Calculated properties

HfTiC2 (space group #160) by rev-vdW-DF2 => cell volume V (hexagonal axes) 173.6 Å³, number of formula units Z 3
hexagonal InN by DFT-PBE => cell volume V 63.87 Å³, number of formula units Z 2
Mg7LaNaAs6 (space group #149) by DFT-r2SCAN => cell volume V 347.4 Å³, number of atoms in the cell 15
SnZn2SiSb4 (space group #82) by optPBE-vdW => cell volume V 495.4 Å³, number of atoms in the cell 16